BaSr₄In₂ in R3̄m was studied in r2SCAN, where its unit cell volume (hexagonal axes) equals 875.5 Å³ and its number of formula units Z equals 3.
Mn₃N in P6₃22 was studied in r2SCAN, where its unit-cell volume (8 atoms) equals 95.04 Å³.
ThNF in R3̄m was studied in optB86b-vdW, where its cell volume (hexagonal axes, 18 atoms) equals 281.7 Å³.
Within r2SCAN, Zr2Mn5Sn3 in I4/mmm is found to have a volume of the conventional unit cell (40 atoms) of 760.4 Å³.
Cu₃PS₄ in I4̄2m was studied in PET-OMAD-S (machine-learned potential), where its cell volume (Z = 2) equals 267.9 Å³.
SrHOBr in P63mc was studied in SevenNet-0 (machine-learned potential), where its cell volume V (Z = 2) equals 167.7 Å³ and its volume per atom equals 20.97 Å³.
Within PET-OMAD-S (machine-learned potential), BAlPSb in P3m1 is found to have a unit-cell volume (4 atoms) of 76.77 Å³.
Within r2SCAN, Zr₄Nb₃ in I4/mmm is found to have a unit cell volume (Z = 2) of 289.3 Å³.